Calculated properties

* hcp Al (P63/mmc), +2.4% shear strain between [1-100] and [0001]: r2SCAN-L electronic DOS in a window of about ±0.2 eV centered on the Fermi energy 0.408 states/eV per atom, mean Fermi velocity ⟨vF⟩ 14.27 10⁵ m/s, E(ε) − E(0) 1.460 meV/atom, σ_shear 0.785 GPa
* trigonal In2Si7 (P-31m): r2SCAN electronic DOS in a window of about ±0.2 eV centered on the Fermi energy 0.364 states/eV per atom
* tetragonal NiPd4Al5 (P4/mmm), using the NiCu4Al5 cell parameters: r2SCAN electronic DOS in a window of about ±0.2 eV centered on the Fermi energy 0.300 states/eV per atom
* hexagonal FeCo4Pt (10-10) (P6/mmm), d_slab = 3.5 Å: PBEsol+SOC electronic DOS in a window of about ±0.2 eV centered on the Fermi energy 1.118 states/eV per atom, maximum local spin moment 2.728 μ_B, largest magnitude of the atomic orbital moment μL 0.088 μ_B
* ScRhCu2 (P4/mmm): LDA electronic DOS in a window of about ±0.2 eV centered on the Fermi energy 0.177 states/eV per atom, mean Fermi velocity ⟨vF⟩ 5.037 10⁵ m/s
* Nb2GaC MAX phase (P63/mmc), +2.4% [11-20] uniaxial strain, lateral dimensions fixed: HSE06 electronic DOS in a window of about ±0.2 eV centered on the Fermi energy 0.354 states/eV per atom, E(ε) − E(0) 8.139 meV/atom, uniaxial stress (tension positive) 7.229 GPa
* CuGeAsSe (R3m): OFR2 electronic DOS in a window of about ±0.2 eV centered on the Fermi energy 0.160 states/eV per atom, mean Fermi velocity ⟨vF⟩ 3.987 10⁵ m/s
* L12 TiRh3: HSE03 electronic DOS in a window of about ±0.2 eV centered on the Fermi energy 0.652 states/eV per atom, mean Fermi velocity ⟨vF⟩ 5.260 10⁵ m/s
* monoclinic TaAu6Ag (C2/m): PBEsol electronic DOS in a window of about ±0.2 eV centered on the Fermi energy 0.362 states/eV per atom
* monoclinic ZrTiSe3Te (Cm), -2% isotropic strain within the (100) plane: rev-vdW-DF2 electronic DOS in a window of about ±0.2 eV centered on the Fermi energy 0.282 states/eV per atom, E(ε) − E(0) 7.343 meV/atom, mean in-plane stress (negative in compression) -2.327 GPa
* tetragonal La5As4Bi (I4/mmm), -3% [110] uniaxial strain: WC electronic DOS in a window of about ±0.2 eV centered on the Fermi energy 0.104 states/eV per atom
* orthorhombic CoB (Pnma), +3% isotropic strain within the (010) plane: TM electronic DOS in a window of about ±0.2 eV centered on the Fermi energy 0.367 states/eV per atom, E(ε) − E(0) 20.56 meV/atom, mean in-plane stress (negative in compression) 13.82 GPa